| compound | symmetry | system | functional | remark | theoretical bowing constant of the band gap [eV] |
|---|---|---|---|---|---|
| Lu<sub>0.5</sub>Tb<sub>0.5</sub>VO<sub>4</sub> | I4<sub>1</sub>/amd, no. 141 | random substitutional alloy | HSE06 hybrid DFT | 4f levels left out | 0.02 |